Simulation summary

1. barium diazide (P21/m): HSE total (electronic + ionic) dielectric constant 7.6; vs expt.: static permittivity = 7.7
2. ordered Sc0.5In0.5N (R-3m), +1.5% [0001] uniaxial strain, lateral dimensions fixed: GGA-PBE total (electronic + ionic) dielectric constant 54.8